First-principles data

compound, symmetry, theory, lowest bulk plasmon energy [eV], −ε1/ε2 at 633 nm, total solar absorptance of an opaque surface [%], visible light transmittance of a 10 nm film [%]
CaCuSr, "Cmcm, No. 63", DFT (r2SCAN), 5.15, 1.3, 32, 54